Computed values

## Lu3PSe2 (P-3m1)
r2SCAN results
first-neighbor distance r(Lu–P): 2.69 Å
first-neighbor distance r(Lu–Se): 2.80 Å

## GeO2, diffusion of O-site N via O vacancies, rutile, charge state +1
RPA+ on r2SCAN's orbitals results
remark: this method missed its lab check
migration energy for three-dimensional diffusion: 2.55 eV

## MnFe2ZnN (P4/mmm)
HSE06 results
lowest q = 0 optical phonon frequency ν_opt (minus sign if imaginary): 146.7 cm⁻¹

## CsLaTe2 (R-3m)
rVV10 results
calculated bandgap energy: 1.41 eV

## SrYSe2 (R-3m)
r2SCAN+rVV10 results
luminous transmittance T_lum for a 10 nm thin film: 89 %
bandwidth of hyperbolic dispersion: 0.00 eV
absorptive part ε_2 of the interband dielectric function averaged from 800 to 2500 nm: 3.4

## Na2TcCl2F4 (C2/m)
r2SCAN results
saturation magnetization: 0.22 T

## GeO (Pmn21)
r2SCAN and r2SCAN+rVV10 results
max. EO coefficient r_ij: 4.56 pm/V
largest EO figure of merit n³r: 72.5 pm/V
max. EO figure of merit n³r/ε_r (ε_r parallel to the field): 6.33 pm/V

## Pd2AgGa8 (C2/m)
r2SCAN results
Ga 4p orbital occupancy per atom: 2.0
occupied Ga 4p band centre relative to E_F: -4.07 eV

## ordered Hf0.5Zr0.5N (P63/mmc)
r2SCAN results
one-dimensional rms displacement of Hf atoms at 0 K: 0.027 Å
one-dimensional rms displacement of Zr atoms at 0 K: 0.030 Å
one-dimensional rms displacement of N atoms at 0 K: 0.049 Å

## Ba2LaFeO5 (P21/c)
r2SCAN+U results
ΔE_f: -2.88 eV/atom

## Y3As2Se (Immm)
anisotropic Eliashberg theory in r2SCAN results
anisotropic Eliashberg Tc with the r2SCAN functional (incl. SOC correction, if any): 0.0 K

## MgGeBi2 (P-1)
r2SCAN+rVV10 results
V/N: 29.5 Å^3/atom

## CuInS2(110) (I-42d)/LaTaO4(001) (P21/c) interface, coincidence cell 2
r2SCAN+rVV10 results
work of separation: 0.971 J m-2
minimum distance across the interface d_min: 2.04 Å
interfacial dipole shift: 1.78 eV

## ZrAgZn (P63/mmc)
r2SCAN results
small-sphere absorption in water over the 400–700 nm range: 15 μm²/μm³
small-sphere absorption in water over the 700–1350 nm range: 3.2 μm²/μm³

## Cu2SnBr6 (R-3), 4 GPa
rVV10 results
lowest q = 0 optical phonon frequency ν_opt (minus sign if imaginary): 39.62 cm⁻¹

## Cs2Th(NO3)6 (P21/c)
r2SCAN results
principal EFG component V_zz at the Cs site: 2.96 ×10²¹ V/m²
(V_xx − V_yy)/V_zz at the Cs site: 0.82
magnitude of the Cs quadrupole coupling constant: 0.245 MHz
highest Cs NQR frequency: 0.049 MHz
principal EFG component V_zz at the Th site: 8.52 ×10²¹ V/m²
(V_xx − V_yy)/V_zz at the Th site: 0.62

## NiSbAsO6 (P-31c)
r2SCAN+U results
bulk elastic modulus: 161 GPa

## Sr3IrO5 (C2/c)
r2SCAN results
ΔE_f: -2.37 eV/atom

## double perovskite Ca2MgWO6
GW (G0W0 from r2SCAN) results
calculated smallest direct gap: 5.61 eV
spectral weight of the quasiparticle peak at the VBM: 0.76
QP renormalization factor Z_CBM: 0.80
calculated electronic band gap E_g with SOC included: 5.41 eV
calculated lowest direct bandgap including spin-orbit interaction: 5.51 eV

## Zn3Al6SiP4Se8 (P2)
r2SCAN results
mass density: 3.83 g cm⁻³
E_compound − E_competing phases: 26 meV/atom
energy of cohesion: 3.74 eV/atom

## Mg2Ni2RhZn5 (P4/mbm)
r2SCAN results
nickel 3d density of states at the Fermi energy per eV per nickel atom: 0.46
rhodium 4d density of states at the Fermi energy per eV per rhodium atom: 0.52
zinc 3d density of states at the Fermi energy per eV per zinc atom: 0.007

## SrBePH (P3m1), cell parameters taken from CaBePH
PBEsol results
lowest q = 0 optical phonon frequency ν_opt (minus sign if imaginary): 236.3 cm⁻¹

## Ag6CuF8 (C2/m)
r2SCAN results
net magnetization: 0.07 μB per atom

## Li2Ca (Fd-3m), (100) surface, ending in half a plane of Li over Ca
r2SCAN results
direction-averaged surface stress (tensile positive): 0.2 N/m

## LiIn2AsS2 (I-4m2)
optB88-vdW results
electron effective mass: 0.09 mₑ

## YSb4Te7 (P-3m1), neutral Te-site vacancy (site 1 of 4), supercell of 36 atoms
r2SCAN+D3(BJ) results
mean radial displacement of the defect's first coordination shell (positive outward): -0.578 Å
maximum host-atom displacement: 3.133 Å

## VPd2Pt9 (P4/mmm)
r2SCAN + spin-orbit coupling results
vanadium orbital moment m_orb for S ∥ c: 0.079 μB
orbital moment per V atom (M ∥ a): 0.077 μB

## SrCaZnSbAs (Cmc21)
r2SCAN+rVV10 shifted to the HSE06 gap results
calculated absorption onset relative to the band gap: 0.51 eV
absorption threshold for vertical transitions at α = 10 μm⁻¹: 2.48 eV
direct contribution to the absorption coefficient at 589 nm: 2.6 per μm
limiting efficiency of a 0.5-micrometre-thick solar cell based on the direct absorption spectrum: 17.8 %

## GeSb4S7 (P21/m)
r2SCAN+rVV10 results
electron effective mass: 0.42 mₑ

## V2Fe3Zn (P4/mmm)
r2SCAN results
ε_2^inter(0.5 eV): 47
ε_2^inter(0.75 eV): 44
ε_2^inter(1 eV): 40
ε_2^inter(1.25 eV): 40
ε_2^inter(1.5 eV): 37
ε_2^inter(2 eV): 29

## Be2Ge2As3P (C2), P-site vacancy, under the most favorable growth conditions for the defect
r2SCAN with HSE06 band edges results
remark: further charges may be stable
E_form at the VBM (q = 0): 1.99 eV
E_form at the VBM (q = -1): 2.67 eV

## InS (R-3m), T = 600 K
r2SCAN+rVV10 results
50% thermal conductivity accumulation frequency at 100 nm grain size: 60 cm⁻¹
90% thermal conductivity accumulation frequency at 100 nm grain size: 100 cm⁻¹